Calculations on tetragonal Ga8IrLa2 (No. 123) with r²SCAN yield a first-neighbor distance r(Ir–Ga) of 2.57 angstrom, a dNN(Ga–Ga) of 2.64 angstrom and a first-neighbor distance r(La–Ga) of 3.10 angstrom.

With r²SCAN, we obtain for tetragonal Bi2LaO4Se (No. 123) a first-neighbor distance r(Bi–O) of 2.25 angstrom, a first-neighbor distance r(La–O) of 2.49 angstrom and a first-neighbor distance r(Bi–Se) of 3.51 angstrom.

Calculations on orthorhombic In9Cu2La3 (No. 71) with r²SCAN yield a first-neighbor distance r(Cu–In) of 2.74 angstrom, a dNN(In–In) of 2.89 angstrom and a first-neighbor distance r(La–In) of 3.34 angstrom.

Calculations on monoclinic AmNa2Se3 (No. 12) with r2SCAN+rVV10 yield a first-neighbor distance r(Am–Se) of 2.83 angstrom and a first-neighbor distance r(Na–Se) of 2.91 angstrom.

With r²SCAN, we obtain for monoclinic Ag2PtBa6 (No. 14) a first-neighbor distance r(Ba–Pt) of 3.08 angstrom and a first-neighbor distance r(Ba–Ag) of 3.43 angstrom.

Calculations on trigonal Hf2EuN3 (No. 164) with r²SCAN yield a first-neighbor distance r(Hf–N) of 2.19 angstrom and a first-neighbor distance r(Eu–N) of 2.57 angstrom.

With r²SCAN, we obtain for Cu4Hf7S16 (R3m) a first-neighbor distance r(Cu–S) of 2.26 angstrom and a first-neighbor distance r(Hf–S) of 2.48 angstrom.

With r2SCAN+rVV10, we obtain for triclinic C14H13BrO3 (No. 2) a first-neighbor distance r(C–H) of 1.08 angstrom, a first-neighbor distance r(C–O) of 1.21 angstrom, a dNN(C–C) of 1.33 angstrom and a first-neighbor distance r(C–Br) of 1.86 angstrom.

Calculations on Ba6Ag2Au (P21/c) with r²SCAN yield a first-neighbor distance r(Ba–Au) of 3.18 angstrom and a first-neighbor distance r(Ba–Ag) of 3.43 angstrom.

Calculations on YMg2As2 (P-3m1) with r²SCAN yield a first-neighbor distance r(Mg–As) of 2.61 angstrom and a first-neighbor distance r(Y–As) of 3.02 angstrom.

Calculations on AgVOF4 (P21/c) with r²SCAN yield a first-neighbor distance r(V–O) of 1.59 angstrom, a first-neighbor distance r(V–F) of 1.79 angstrom and a first-neighbor distance r(Ag–F) of 2.34 angstrom.

Calculations on monoclinic Al3Nb4Hf2C3 (No. 15) with r²SCAN yield a first-neighbor distance r(Nb–C) of 2.17 angstrom, a first-neighbor distance r(Hf–C) of 2.27 angstrom and a first-neighbor distance r(Nb–Al) of 2.87 angstrom.